Simulation summary

Crystal & Symmetry & Functional & Result \\
\hline
CsTlThBr6 & P-31c & r²SCAN+rVV10 & Th 5f PDOS per atom integrated over occupied states 0.6; barycentre of the filled part of the Th 5f band referenced to the valence band edge E_v -0.93 eV; Br 4p PDOS per atom integrated over occupied states 5.4; barycentre of the filled part of the Br 4p band referenced to the valence band edge E_v -1.26 eV \\
Sc3Zr3RuTe2 & P-62m & DFT (r2SCAN) & Te 5s PDOS per atom integrated over occupied states 1.6; Te 5s-band center vs. E_F (occupied states) -13.20 eV; Te 5p PDOS per atom integrated over occupied states 4.3; Te 5p-band center vs. E_F (occupied states) -5.13 eV \\
Hf2ZrIrCu2Al3 & Amm2 & DFT (r2SCAN) & Cu 3d PDOS per atom integrated over occupied states 9.6; Cu 3d-band center vs. E_F (occupied states) -3.54 eV; Al 3p PDOS per atom integrated over occupied states 2.5; Al 3p-band center vs. E_F (occupied states) -3.08 eV \\
Ac2FeN3 & Immm & DFT (r2SCAN) & N 2p PDOS per atom integrated over occupied states 3.9; barycentre of the filled part of the N 2p band referenced to the valence band edge E_v -2.09 eV \\
ScTaAg & P4/nmm & DFT (r2SCAN) & Sc 3d PDOS per atom integrated over occupied states 1.9; Sc 3d-band center vs. E_F (occupied states) -1.65 eV; Ta 5d PDOS per atom integrated over occupied states 4.1; Ta 5d-band center vs. E_F (occupied states) -1.80 eV; Ag 4d PDOS per atom integrated over occupied states 9.8; Ag 4d-band center vs. E_F (occupied states) -5.13 eV \\
NpO2(SeO3) & P21/m & r²SCAN+rVV10 & O 2p PDOS per atom integrated over occupied states 4.5; barycentre of the filled part of the O 2p band referenced to the valence band edge E_v -3.16 eV \\
Cs2RbTaPo4 & I-42m & r²SCAN+rVV10 & Po 6p PDOS per atom integrated over occupied states 4.7; barycentre of the filled part of the Po 6p band referenced to the valence band edge E_v -1.26 eV \\
La3Mg3PtAu2 & P-62m & DFT (r2SCAN) & Au 5d PDOS per atom integrated over occupied states 9.5; Au 5d-band center vs. E_F (occupied states) -5.14 eV \\
HfTiPdAu & P4mm & DFT (r2SCAN) & Hf 5d PDOS per atom integrated over occupied states 3.0; Hf 5d-band center vs. E_F (occupied states) -1.90 eV; Ti 3d PDOS per atom integrated over occupied states 2.9; Ti 3d-band center vs. E_F (occupied states) -1.41 eV; Pd 4d PDOS per atom integrated over occupied states 9.3; Pd 4d-band center vs. E_F (occupied states) -3.33 eV \\
MgZrGa & I4/mmm & DFT (r2SCAN) & Zr 4d PDOS per atom integrated over occupied states 3.1; Zr 4d-band center vs. E_F (occupied states) -1.45 eV; Ga 4s PDOS per atom integrated over occupied states 1.3; Ga 4s-band center vs. E_F (occupied states) -6.37 eV; Ga 4p PDOS per atom integrated over occupied states 2.9; Ga 4p-band center vs. E_F (occupied states) -2.01 eV \\
BaNb2Xe5F22 & Fmmm & DFT (r2SCAN) & F 2p PDOS per atom integrated over occupied states 5.5; barycentre of the filled part of the F 2p band referenced to the valence band edge E_v -2.60 eV \\
AgV2AsO8 & P-3m1 & DFT (r2SCAN) & Ag 4d PDOS per atom integrated over occupied states 9.9; barycentre of the filled part of the Ag 4d band referenced to the valence band edge E_v -0.79 eV; V 3d PDOS per atom integrated over occupied states 3.0; barycentre of the filled part of the V 3d band referenced to the valence band edge E_v -3.85 eV; As 4s PDOS per atom integrated over occupied states 0.5; barycentre of the filled part of the As 4s band referenced to the valence band edge E_v -10.38 eV \\
KMoO2F3 & Imma & DFT (r2SCAN) & K 3p PDOS per atom integrated over occupied states 6.0; barycentre of the filled part of the K 3p band referenced to the valence band edge E_v -10.86 eV; Mo 4d PDOS per atom integrated over occupied states 3.2; barycentre of the filled part of the Mo 4d band referenced to the valence band edge E_v -3.93 eV; O 2p PDOS per atom integrated over occupied states 4.6; barycentre of the filled part of the O 2p band referenced to the valence band edge E_v -1.77 eV \\
Ti5RhSb2 & I4/mcm & DFT (r2SCAN) & Ti 3d PDOS per atom integrated over occupied states 3.0; Ti 3d-band center vs. E_F (occupied states) -1.62 eV; Rh 4d PDOS per atom integrated over occupied states 8.2; Rh 4d-band center vs. E_F (occupied states) -3.23 eV; Sb 5s PDOS per atom integrated over occupied states 1.5; Sb 5s-band center vs. E_F (occupied states) -10.50 eV \\
AgSeF5 & Pnma & r²SCAN+rVV10 & Ag 4d PDOS per atom integrated over occupied states 10; barycentre of the filled part of the Ag 4d band referenced to the valence band edge E_v -0.33 eV; Se 4p PDOS per atom integrated over occupied states 1.7; barycentre of the filled part of the Se 4p band referenced to the valence band edge E_v -6.46 eV; F 2p PDOS per atom integrated over occupied states 5.4; barycentre of the filled part of the F 2p band referenced to the valence band edge E_v -4.01 eV \\
K2CrNpSe4 & P2/m & r²SCAN+rVV10 & K 3p PDOS per atom integrated over occupied states 6.0; K 3p-band center vs. E_F (occupied states) -14.80 eV; Cr 3d PDOS per atom integrated over occupied states 4.6; Cr 3d-band center vs. E_F (occupied states) -2.84 eV; Np 6d PDOS per atom integrated over occupied states 2.1; Np 5f PDOS per atom integrated over occupied states 4.1 \\